{"compound": "NaC3O3", "space_group": "Fddd", "method": "r²SCAN shifted to the HSE06 gap", "long-wavelength limit of the optical refractive index n∞": 2.45, "optical dielectric constant": 6.02, "refractive index at a wavelength of 589 nm": 2.35, "optical birefringence (λ → ∞)": 1.268, "birefringence at 589 nm": 1.660, "E_onset (direct absorption, α = 1/μm) [eV]": 1.61}
{"compound": "Cu1 Li2 O4 Pt1", "space_group": "P2/m", "method": "r²SCAN shifted to the HSE06 gap", "long-wavelength limit of the optical refractive index n∞": 2.23, "optical dielectric constant": 4.98, "refractive index at a wavelength of 589 nm": 2.32, "optical birefringence (λ → ∞)": 0.213, "birefringence at 589 nm": 0.262, "Abbe value": 17}
{"compound": "Li2 O6 Pa1 Ta1", "space_group": "P21/c", "method": "r²SCAN shifted to the HSE06 gap", "long-wavelength limit of the optical refractive index n∞": 2.04, "optical dielectric constant": 4.17, "refractive index at a wavelength of 589 nm": 2.09, "optical birefringence (λ → ∞)": 0.027, "birefringence at 589 nm": 0.030, "Abbe value": 32}
{"compound": "Ag1 Bi1 Se3 Sn1", "space_group": "P21/m", "method": "r²SCAN shifted to the HSE06 gap + spin-orbit coupling", "long-wavelength limit of the optical refractive index n∞": 4.27, "optical dielectric constant": 18.3, "refractive index at a wavelength of 589 nm": 4.65, "optical birefringence (λ → ∞)": 0.778, "birefringence at 589 nm": 0.294, "E_onset (direct absorption, α = 1/μm) [eV]": 1.06}
{"compound": "NdDyS3", "space_group": "Pnma", "method": "r²SCAN shifted to the HSE06 gap", "long-wavelength limit of the optical refractive index n∞": 2.63, "optical dielectric constant": 6.94, "refractive index at a wavelength of 589 nm": 2.85, "optical birefringence (λ → ∞)": 0.042, "birefringence at 589 nm": 0.037, "E_onset (direct absorption, α = 1/μm) [eV]": 2.02}
{"compound": "Bi14Mo5O36", "space_group": "C2", "method": "r²SCAN shifted to the HSE06 gap", "long-wavelength limit of the optical refractive index n∞": 2.30, "optical dielectric constant": 5.29, "refractive index at a wavelength of 589 nm": 2.39, "optical birefringence (λ → ∞)": 0.024, "birefringence at 589 nm": 0.033, "Abbe value": 19}
{"compound": "F6 Ga1 K1 Pb1", "space_group": "P312", "method": "r²SCAN shifted to the HSE06 gap + spin-orbit coupling", "long-wavelength limit of the optical refractive index n∞": 1.52, "optical dielectric constant": 2.32, "refractive index at a wavelength of 589 nm": 1.54, "optical birefringence (λ → ∞)": 0.044, "birefringence at 589 nm": 0.045, "Abbe value": 41}
{"compound": "Bi6 Mg1 O20 P4", "space_group": "P-1", "method": "r²SCAN shifted to the HSE06 gap + spin-orbit coupling", "long-wavelength limit of the optical refractive index n∞": 2.06, "optical dielectric constant": 4.24, "refractive index at a wavelength of 589 nm": 2.12, "optical birefringence (λ → ∞)": 0.056, "birefringence at 589 nm": 0.063, "Abbe value": 25}
{"compound": "Ca1 O4 Rh2", "space_group": "Pnma", "method": "r²SCAN shifted to the HSE06 gap", "long-wavelength limit of the optical refractive index n∞": 2.56, "optical dielectric constant": 6.58, "refractive index at a wavelength of 589 nm": 2.72, "optical birefringence (λ → ∞)": 0.045, "birefringence at 589 nm": 0.033, "Abbe value": 12}
{"compound": "Cs2SrGeBr6", "space_group": "Fm-3m", "method": "r²SCAN+rVV10 shifted to the HSE06 gap", "long-wavelength limit of the optical refractive index n∞": 1.89, "optical dielectric constant": 3.56, "refractive index at a wavelength of 589 nm": 1.95, "Abbe value": 19, "E_onset (direct absorption, α = 1/μm) [eV]": 4.04, "calculated absorption onset relative to the band gap [eV]": 0.01}
{"compound": "C9H10BF3N3P", "space_group": "P21", "method": "r²SCAN+rVV10 shifted to the HSE06 gap", "long-wavelength limit of the optical refractive index n∞": 1.73, "optical dielectric constant": 3.00, "refractive index at a wavelength of 589 nm": 1.78, "optical birefringence (λ → ∞)": 0.216, "birefringence at 589 nm": 0.244, "Abbe value": 23}
{"compound": "Li2 S6 Sc2 Zr1", "space_group": "C2/m", "method": "r²SCAN shifted to the HSE06 gap", "long-wavelength limit of the optical refractive index n∞": 2.55, "optical dielectric constant": 6.48, "refractive index at a wavelength of 589 nm": 2.77, "optical birefringence (λ → ∞)": 0.235, "birefringence at 589 nm": 0.332, "E_onset (direct absorption, α = 1/μm) [eV]": 3.10}
{"compound": "Rb2UO2Se2", "space_group": "C2/m", "method": "r²SCAN shifted to the HSE06 gap + spin-orbit coupling", "long-wavelength limit of the optical refractive index n∞": 2.14, "optical dielectric constant": 4.59, "refractive index at a wavelength of 589 nm": 2.54, "optical birefringence (λ → ∞)": 0.436, "birefringence at 589 nm": 1.036, "E_onset (direct absorption, α = 1/μm) [eV]": 2.09}
{"compound": "Mo3 Se4 Te2", "space_group": "P3m1", "method": "r²SCAN+rVV10 shifted to the HSE06 gap", "long-wavelength limit of the optical refractive index n∞": 3.71, "optical dielectric constant": 13.8, "refractive index at a wavelength of 589 nm": 4.27, "optical birefringence (λ → ∞)": 0.853, "birefringence at 589 nm": 0.998, "E_onset (direct absorption, α = 1/μm) [eV]": 1.50}
{"compound": "Mg1 O2 Zn1", "space_group": "R-3m", "method": "r²SCAN shifted to the HSE06 gap", "long-wavelength limit of the optical refractive index n∞": 1.92, "optical dielectric constant": 3.67, "refractive index at a wavelength of 589 nm": 1.97, "optical birefringence (λ → ∞)": 0.256, "birefringence at 589 nm": 0.280, "Abbe value": 23}
{"compound": "H6 K1 N3 Sr1", "space_group": "P21/c", "method": "r²SCAN shifted to the HSE06 gap", "long-wavelength limit of the optical refractive index n∞": 1.62, "optical dielectric constant": 2.64, "refractive index at a wavelength of 589 nm": 1.65, "optical birefringence (λ → ∞)": 0.068, "birefringence at 589 nm": 0.089, "Abbe value": 29}
{"compound": "Hf1 K2 Pb1 Te4", "space_group": "P2/m", "method": "r²SCAN+rVV10 shifted to the HSE06 gap", "long-wavelength limit of the optical refractive index n∞": 3.01, "optical dielectric constant": 9.03, "refractive index at a wavelength of 589 nm": 4.30, "optical birefringence (λ → ∞)": 0.589, "birefringence at 589 nm": 2.658, "E_onset (direct absorption, α = 1/μm) [eV]": 1.26}
{"compound": "Ba6 Li2 O40 P12 Pb3", "space_group": "P-1", "method": "r²SCAN shifted to the HSE06 gap + spin-orbit coupling", "long-wavelength limit of the optical refractive index n∞": 1.71, "optical dielectric constant": 2.92, "refractive index at a wavelength of 589 nm": 1.73, "optical birefringence (λ → ∞)": 0.012, "birefringence at 589 nm": 0.013, "Abbe value": 49}
{"compound": "Cd1 Cl6 Cs2 Ge1", "space_group": "Fm-3m", "method": "r²SCAN+rVV10 shifted to the HSE06 gap", "long-wavelength limit of the optical refractive index n∞": 1.96, "optical dielectric constant": 3.85, "refractive index at a wavelength of 589 nm": 2.05, "Abbe value": 13, "E_onset (direct absorption, α = 1/μm) [eV]": 3.53, "calculated absorption onset relative to the band gap [eV]": 0.87}
{"compound": "Cu1 Fe2 Li3 O6", "space_group": "C2/m", "method": "r²SCAN+U shifted to the HSE06 gap", "long-wavelength limit of the optical refractive index n∞": 2.26, "optical dielectric constant": 5.11, "refractive index at a wavelength of 589 nm": 2.50, "optical birefringence (λ → ∞)": 0.183, "birefringence at 589 nm": 0.224, "E_onset (direct absorption, α = 1/μm) [eV]": 2.36}
{"compound": "orthorhombic metaboric acid (H3B3O6)", "method": "r²SCAN+rVV10 shifted to the HSE06 gap", "long-wavelength limit of the optical refractive index n∞": 1.51, "optical dielectric constant": 2.27, "refractive index at a wavelength of 589 nm": 1.52, "optical birefringence (λ → ∞)": 0.135, "birefringence at 589 nm": 0.138, "Abbe value": 87, "measured": "refractive index 1.378 (orthorhombic, HBO2-III, at 589 nm, least principal value)"}
{"compound": "Cs1 La1 Mn1 Te3", "space_group": "Cmcm", "method": "r²SCAN+rVV10 shifted to the HSE06 gap", "long-wavelength limit of the optical refractive index n∞": 2.42, "optical dielectric constant": 5.88, "refractive index at a wavelength of 589 nm": 2.69, "optical birefringence (λ → ∞)": 0.186, "birefringence at 589 nm": 0.322, "E_onset (direct absorption, α = 1/μm) [eV]": 2.63}
{"compound": "Ca1 Fe1 O14 P4 V1", "space_group": "P1", "method": "r²SCAN+U shifted to the HSE06 gap", "long-wavelength limit of the optical refractive index n∞": 1.77, "optical dielectric constant": 3.15, "refractive index at a wavelength of 589 nm": 1.78, "optical birefringence (λ → ∞)": 0.093, "birefringence at 589 nm": 0.258, "E_onset (direct absorption, α = 1/μm) [eV]": 1.85}
{"compound": "Rb2VOF5", "space_group": "I4mm", "method": "r²SCAN shifted to the HSE06 gap", "long-wavelength limit of the optical refractive index n∞": 1.58, "optical dielectric constant": 2.50, "refractive index at a wavelength of 589 nm": 1.60, "optical birefringence (λ → ∞)": 0.136, "birefringence at 589 nm": 0.150, "Abbe value": 37}